Computed values

Within PBE+D3(BJ), ZrPtS2Se2 in C2/m is found to have a unit cell volume of 251.2 Å³ and a number of atoms in the cell of 12.
Within DFT-PBEsol, CsLiS in P4/nmm is found to have a unit cell volume (Z = 2) of 149.6 Å³.
Within DFT (LDA), antiperovskite MgCo3C in Pm-3m is found to have a unit cell volume of 50.71 Å³, a number of formula units Z of 1 and a volume per atom of 10.14 Å³.
Within DFT-PBEsol, CrFeNiCu in P4mm is found to have a unit cell volume of 43.64 Å³, a number of formula units Z of 1 and a volume per atom of 10.91 Å³.